Computed values

DFT-LDA run on Zn₈Si₁₈O₄₇B₂ (C2, No. 5), compare: mixture finished: V0 (LDA) = 13.49 Å³/atom, LDA-calculated formation enthalpy ΔHf at 0 K = -2.758 eV atom⁻¹